Calculated properties

Calculations on C16H17AlBrNS in P-1 with r2SCAN+rVV10 yield a me* (8° from [011]) of 2.6 m₀ and a me* (11° from [01−1]) of 5.8 m₀. With DFT (PBEsol), we obtain for ordered Sc3Hf0.5Zr0.5 in P-1 (periodic 2/2 multilayer) a heat of formation of 0.00 eV/atom. Calculations on vanadium replacing In in tetragonal AgInS2 with the study of a defect (r2SCAN, along one configuration coordinate) yield a defect emission linewidth (FWHM) at T = 300 K of 0.29 eV and a defect Huang-Rhys factor S of 6.6. With r2SCAN+rVV10, we obtain for Na3InSb2 (sodium indium antimonide) in P2_1/c an energy above the convex hull of 0.0 meV atom⁻¹, a cohesion energy of 2.45 eV/atom, a density ρ of 4.21 g cm⁻³ and an E_form (SOC) of -0.515 eV/atom. With DFT (r2SCAN), we obtain for Ca2PaN3 (calcium protactinium nitride) in Immm a first-neighbor distance r(Pa–N) of 2.31 Å and a first-neighbor distance r(Ca–N) of 2.44 Å. Calculations on TiNbCu2Sn4 in P4mm with DFT (r2SCAN) yield a reflectance (λ = 450 nm) of 53 %, a reflectance (λ = 550 nm) of 56 %, a reflectance (λ = 633 nm) of 57 % and a reflectance (λ = 650 nm) of 57 %. With DFT (r2SCAN), we obtain for ZrNbO4 (zirconium niobium oxide) in C2/m a 46 component of the elastic stiffness tensor in Voigt notation of -11.1 GPa. Calculations on a-Zr0.76Si0.24O1.172N0.552 with r2SCAN+rVV10 (remark: a learned potential made the glass; this method failed its lab check; its conductivities tend to be low) yield an Allen–Feldman thermal conductivity κAF at T = 100 K of 0.457 W m-1 K-1, an Allen–Feldman thermal conductivity κAF at T = 150 K of 0.648 W m-1 K-1, an Allen–Feldman thermal conductivity κAF at T = 200 K of 0.785 W m-1 K-1, an Allen–Feldman thermal conductivity κAF at T = 250 K of 0.883 W m-1 K-1, an Allen–Feldman thermal conductivity κAF at T = 400 K of 1.04 W m-1 K-1 and an Allen–Feldman thermal conductivity κAF at T = 500 K of 1.09 W m-1 K-1. Calculations on intermetallic NbMn5Ru4 in Amm2 (spin-paired calculation) with DFT (r2SCAN) yield a heat of formation of 0.36 eV/atom. Calculations on HfZr2N4 (hafnium zirconium nitride) in Cmcm with DFT (r2SCAN) yield a magnitude of the Zr quadrupole coupling constant of 14.8 MHz and a position of the highest-frequency peak in the zirconium NQR spectrum of 4.40 MHz. With DFT (r2SCAN), we obtain for NbV2Si (niobium vanadium silicide) in P4_2/mmc a density ρ of 6.53 g cm⁻³, a ΔE vs. competing phases of 146 meV atom⁻¹, a cohesion energy of 5.51 eV/atom and a total density of states (TDOS) at EF of 1.04 per eV per atom. Calculations on LiTlOsBr6 (lithium thallium osmium bromide) in P-31c with r2SCAN+rVV10 yield an Os spin moment magnitude (with SOC) of 1.08 μB. Calculations on Sr2Fe2O5 (strontium iron oxide) in Ima2 (absolute temperature 300 K) with r2SCAN+U yield a κL along a in a single 100 nm grain of 1.6 W m-1 K-1, an intragrain lattice thermal conductivity along b for a grain size of 100 nm of 1.7 W m-1 K-1 and a phonon thermal conductivity in the c direction inside one 100 nm grain of 1.9 W m-1 K-1. With r2SCAN+rVV10, we obtain for Rb2NiPt2Se4 in Fmmm a volume of 26.1 Å³/atom. With r2SCAN+rVV10, we obtain for NaCl-type AsPu a Pu spin moment magnitude (with SOC) of 4.59 μB. Calculations on the (031) surface of Mo3C2 in Pnnm with DFT (r2SCAN) yield a surface energy σ of 2.38 J m⁻².